Computed values

With DFT-r2SCAN, we obtain for Ta4Mo3 (I4/mmm) an interband part of Im ε(ω) at a photon energy of 3 eV of 20 and an interband part of Im ε(ω) at a photon energy of 5 eV of 18.
With DFT-r2SCAN, we obtain for CaO3Sn (Imma) an average Bader volume per Ca atom of 12.0 Å^3, an average Bader volume per Sn atom of 9.6 Å^3 and an average Bader volume per O atom of 13.7 Å^3.